tetragonal CdSnAs2 (110)/tetragonal InGaAs2 (112) [zincblende (110)] heterostructure, coincidence cell 3 / r2SCAN+rVV10 (remark: not checked against measurements) / valence offset (film less substrate) -0.04 eV / conduction offset (film less substrate) -0.27 eV
K3Ag3P2 (space group R-3m) / r2SCAN / volume 26.4 Å³/atom